* NbMoN2 [P-3m1, trigonal]: DFT (PBEsol) unit cell volume 80.99 Å³, number of formula units Z 2
* NbCoAl [Pnma, orthorhombic]: DFT (PBEsol) unit cell volume (Z = 4) 169.8 Å³
* RuPt [Pm-3m, cubic]: HSE06 hybrid DFT unit cell volume 29.02 Å³, number of atoms in the cell 2
* C15 CaAl2 [Fd-3m, cubic]: HSE12s unit cell volume (Z = 8) 515.9 Å³, volume per atom 21.50 Å³
* orthorhombic zinc silicon nitride: PET-MAD-S 1.6 (machine-learned potential) unit cell volume (Z = 4) 164.5 Å³
* ordered In1.5Ga0.5O3 [R-3, rhombohedral]: r2SCAN meta-GGA unit cell volume (hexagonal axes, 60 atoms) 733.2 Å³
* antifluorite sodium oxide: DFT (PBEsol) unit cell volume (Z = 4) 169.3 Å³
* baddeleyite-type NbNO [P2_1/c, monoclinic]: ωB97X unit cell volume (12 atoms) 128.4 Å³
* MnNbPt2 [P4/mmm, tetragonal]: PET-OMat-S (machine-learned potential) unit cell volume 60.62 Å³, number of formula units Z 1
* Mg2Hg8SeS7Te2 [C2, monoclinic]: DFT (PBEsol) unit cell volume (40 atoms) 1073 Å³
* Ba3As4 [Fdd2]: r2SCAN+rVV10 unit cell volume 1831 Å³, number of atoms in the cell 56
* Nb3Ni4P4S4 [R3m]: r2SCAN meta-GGA unit cell volume (hexagonal axes, 45 atoms) 727.2 Å³
* PbCu16B14PoSe32 [I-4, tetragonal]: r2SCAN meta-GGA unit cell volume (128 atoms) 2333 Å³, volume per atom 18.23 Å³
* MnCo2B [Pnma, orthorhombic]: r2SCAN meta-GGA unit cell volume 156.0 Å³, number of formula units Z 4
* V6RhPd [Pm-3, cubic]: OFR2 unit cell volume 106.8 Å³, number of formula units Z 1, volume per atom 13.35 Å³
* HfAuAl [F-43m]: SCAN unit cell volume 238.9 Å³, number of formula units Z 4
* Li2TlAs [Fm-3m, cubic]: DFT-LDA unit cell volume 279.2 Å³, number of atoms in the cell 16
* NaCl-type lanthanum phosphide: BLYP unit cell volume 233.4 Å³, number of atoms in the cell 8
* Mg5Sn3Ge2P10 [Pna2_1, orthorhombic]: r2SCAN meta-GGA unit cell volume 1908 Å³, number of formula units Z 4
* CsWCl4 [P4/mmm, tetragonal]: r2SCAN+U+rVV10 unit cell volume (6 atoms) 191.6 Å³
* CuGePS [R3m, rhombohedral]: DFT (PBEsol) unit cell volume (hexagonal axes, Z = 3) 220.8 Å³, volume per atom 18.40 Å³
* rutile MgF2 [P42/mnm]: r2SCAN+rVV10 unit cell volume (Z = 2) 64.44 Å³
* YCuOS [Pmm2, orthorhombic]: AM05+U unit cell volume 66.89 Å³, number of formula units Z 1
* lanthanum nickel carbide (LaNiC2) [Amm2, orthorhombic]: r2SCAN meta-GGA unit cell volume 111.3 Å³, number of atoms in the cell 8